r²SCAN with HSE06 band edges gives LuB₂/AlGaN₂(000-1) (remark: this method failed its lab check) an EF − Ev at the interface of 4.32 eV.

r²SCAN+rVV10 shifted to the HSE06 gap predicts that orthorhombic TiRb₂SeS₂ [#63] has a calculated onset–gap separation (E_onset − E_gap) of 0.02 eV, a photon energy hν at the 10 per micron onset of direct absorption of 2.22 eV and a theoretical maximum power conversion efficiency of a 0.5 μm thick solar cell from direct absorption of 21.6 %.

DFT-r2SCAN gives the (211) surface of Fe5SiB2 [I4/mcm] a surface energy γ of 2.46 J/m^2.

r²SCAN+U gives rhombohedral ordered Na₁.₅Li₁.₅VF₆ [#167] a hydrostatic pressure coefficient of the energy gap of -8.9 meV/GPa, a calculated dE_g/d ln V of 0.43 eV, a calculated dE_g^dir/d ln V of 0.43 eV, a logarithmic derivative of the magnetic moment with respect to volume of 0.01 and a bulk modulus (K) of 48.0 GPa.

optB88-vdW predicts that Ge_Al (next to 12 Al) in tetragonal Al₄Cu [#139] (on 1 of 20 sublattice sites) has a density of electronic states g(E) within roughly 0.4 eV on either side of the Fermi level of 0.326 states/eV per atom.

r²SCAN with spin–orbit coupling predicts that triclinic C₁₄H₁₅BrN₂O [#2] has a spin-splitting energy ΔE (VB) of 0.00 meV, a linear-in-k valence-band spin-splitting parameter of 0.00 eV Å, a spin-splitting energy ΔE (CB) of 0.00 meV and a conduction band spin splitting parameter αc of 0.00 eV Å.

DFT-r2SCAN gives monoclinic Ni₂Mg₃Ca₂ [#12] a bulk modulus of 47 GPa.

DFT-PBEsol predicts that NiSiGe [P4/mmm] (2 + 2 superlattice) has a formation energy of -0.34 eV/atom.